Formula	Space group	Functional	Remark	ω_max(Γ) [cm-1]
AgCuHgSnTe4	I-4	r²SCAN+rVV10	without LO-TO splitting	186